Simulation summary

PBE run on rock-salt AgCl (Fm-3m) finished: volume of the unit cell (Z = 4) = 176.6 Å³